Calculated properties

Compound; Space group; Theory; Result
Sn2CdTe; I-42d; r2SCAN+rVV10; "volume of the unit cell 575.5 Å³; number of formula units Z 4; volume per atom 35.97 Å³"
Fe3Pb4O8; Amm2; r2SCAN+U; volume of the unit cell (60 atoms) 910.8 Å³